Computed values

Q: What does r²SCAN+rVV10 give for Ti$_3$O$_7$H$_2$ (space group C2/m)?
A: The conventional cell volume (48 atoms) is 547.7 Å³ and the volume per atom is 11.41 Å³.

Task: estimate the r²SCAN+rVV10 result for Sn$_2$Mg$_6$NaK$_3$O$_{12}$ (space group C2/m).
Answer: unit cell volume 550.6 Å³ and number of atoms in the cell 48

Task: estimate the PBEsol result for B$_3$AlSb$_4$ (space group Amm2).
Answer: cell volume 331.4 Å³ and number of formula units Z 2

Task: estimate the PET-OMat-S (machine-learned potential) result for AlCd$_2$PN$_4$ (space group Pmn2$_1$).
Answer: unit cell volume (16 atoms) 198.5 Å³ and volume per atom 12.40 Å³

Task: estimate the HSE06 result for PdV$_8$ (space group I4/mmm).
Answer: unit cell volume (Z = 2) 237.1 Å³

Task: estimate the r²SCAN result for Ti$_{16}$C$_5$N$_3$ (space group Cm).
Answer: conventional cell volume 617.8 Å³ and number of formula units Z 2

Task: estimate the r²SCAN+rVV10 result for AlGaCu$_2$O$_4$ (space group P2/m).
Answer: unit-cell volume 82.48 Å³ and number of formula units Z 1

Q: What does r²SCAN+rVV10 give for BiRhCo (space group F-43m)?
A: The unit cell volume is 214.4 Å³ and the number of formula units Z is 4.

Q: What does r²SCAN give for Ir$_2$PtRh (space group P4/mmm)?
A: The volume of the conventional unit cell (Z = 1) is 58.76 Å³.

Q: What does r²SCAN give for MgPdCd (space group P-3m1)?
A: The unit-cell volume is 104.5 Å³, the number of formula units Z is 2 and the volume per atom is 17.42 Å³.

Task: estimate the r²SCAN result for Au$_2$CaGe$_2$ (space group I4/mmm).
Answer: volume of the conventional unit cell (10 atoms) 204.5 Å³

Task: estimate the PBEsol result for Al$_4$IrPt$_2$Cu (space group Cmmm).
Answer: unit-cell volume (Z = 2) 220.1 Å³

Task: estimate the r²SCAN result for Mn$_2$TeO$_6$ (space group P4$_2$/mnm).
Answer: volume of the unit cell 194.8 Å³ and number of formula units Z 2

Q: What does PBEsol give for Al2PSb (space group Cm)?
A: The conventional cell volume is 390.4 Å³ and the number of atoms in the cell is 16.

Q: What does r²SCAN+U give for α-MoO$_3$ (space group Pnma)?
A: The unit cell volume (16 atoms) is 207.5 Å³.

Task: estimate the HSE06+D3 result for C4Cl3CoO4Pb (space group R3).
Answer: volume of the unit cell (hexagonal axes) 834.0 Å³ and number of atoms in the cell 39

Q: What does r²SCAN give for Ba$_2$TlF$_7$ (space group P2$_1$/c)?
A: The volume of the conventional unit cell (40 atoms) is 659.6 Å³.

Q: What does r²SCAN+U give for NiAs$_2$O$_6$ (space group P-31m)?
A: The cell volume is 87.84 Å³, the number of atoms in the cell is 9 and the volume per atom is 9.760 Å³.

Q: What does SevenNet-0 (machine-learned potential) give for NaK$_3$Se$_2$O$_6$ (space group P-3)?
A: The cell volume V is 220.2 Å³ and the number of formula units Z is 1.

Task: estimate the WC result for Pb$_2$MgSSe$_2$ (space group P3m1).
Answer: unit cell volume 151.4 Å³, number of formula units Z 1 and volume per atom 25.23 Å³

Q: What does rMS-RPBEl give for Zr$_6$C$_2$N (space group P-31m)?
A: The conventional cell volume is 153.5 Å³, the number of formula units Z is 1 and the volume per atom is 17.05 Å³.

Q: What does r²SCAN give for TiCo4Ga3 (space group I4/mmm)?
A: The unit cell volume (Z = 2) is 191.8 Å³.

Task: estimate the GFN1-xTB (tight binding) result for Bi$_2$Se$_3$ (space group Pnma).
Answer: unit cell volume (Z = 4) 502.9 Å³

Q: What does LDA give for Zn$_2$Mg$_3$S$_2$Te$_3$ (space group Imm2)?
A: The unit-cell volume is 527.4 Å³ and the number of formula units Z is 2.